Calculated properties

Q: What does MACE-MPA-0 (machine-learned potential) give for PtNi2Cu5 (I4/mmm)?
A: The cell volume (Z = 2) is 195.6 Å³.

Q: What does PBE give for ErFe₃C₃ (P6₃/mmc)?
A: The unit cell volume (14 atoms) is 149.7 Å³.

Task: estimate the r2SCAN result for HfNb₂Cu (P4₂/mmc).
Answer: unit cell volume 139.1 Å³, number of atoms in the cell 8 and volume per atom 17.39 Å³

Q: What does LDA give for AgAlSTe (I212121)?
A: The unit cell volume is 388.5 Å³ and the number of formula units Z is 4.

Q: What does r2SCAN+rVV10 give for Sn₂TeSe (R3m)?
A: The unit cell volume (hexagonal axes) is 354.8 Å³ and the number of formula units Z is 3.

Q: What does r2SCAN+U give for Li₂Ni₂TiO₅ (C2/m)?
A: The volume of the conventional unit cell is 528.6 Å³ and the number of formula units Z is 6.

Q: What does PBE give for TaTiN₂ (P6̄m2)?
A: The unit-cell volume is 41.76 Å³ and the number of formula units Z is 1.

Task: estimate the PBEsol result for Hg₂SSe (I4̄2d).
Answer: volume of the unit cell 435.3 Å³ and number of formula units Z 4